First-principles data

| formula | space group | functional | result |
|---|---|---|---|
| orthorhombic ZrCu<sub>7</sub>Al<sub>5</sub> | Imm2 | r2SCAN meta-GGA | imaginary part of the dielectric constant due to interband transitions at 0.5 eV 99; imaginary part of the dielectric constant due to interband transitions at 0.75 eV 55; imaginary part of the dielectric constant due to interband transitions at 1 eV 34; imaginary part of the dielectric constant due to interband transitions at 1.25 eV 30; imaginary part of the dielectric constant due to interband transitions at 1.5 eV 24; imaginary part of the dielectric constant due to interband transitions at 2 eV 20 |
| rhombohedral CaPd<sub>3</sub> | R-3m | r2SCAN meta-GGA | imaginary part of the dielectric constant due to interband transitions at 3 eV 9.1; imaginary part of the dielectric constant due to interband transitions at 5 eV 5.0 |
| tetragonal MgIr<sub>4</sub>Ga<sub>3</sub> | P4/mmm | r2SCAN meta-GGA | imaginary part of the dielectric constant due to interband transitions at 3 eV 14; imaginary part of the dielectric constant due to interband transitions at 5 eV 6.8 |
| hexagonal BaAg<sub>2</sub> | P6/mmm | r2SCAN meta-GGA | imaginary part of the dielectric constant due to interband transitions at 3 eV 4.8; imaginary part of the dielectric constant due to interband transitions at 5 eV 3.2 |